MACE-MPA-0 (machine-learned potential) run on tetragonal MnCo₃ (P4/mmm) finished: cell volume = 46.03 Å³, number of formula units Z = 1
DFT-PBEsol run on LiTlS2 (P-4m2) finished: cell volume (Z = 1) = 92.56 Å³
DFT (r2SCAN) run on rhombohedral LiPt (R3̄m) finished: cell volume (hexagonal axes, Z = 3) = 81.66 Å³, volume per atom = 13.61 Å³
Stillinger-Weber (force field) run on tetragonal CdHgSe₂ (P4̄m2) finished: cell volume = 111.7 Å³, number of formula units Z = 1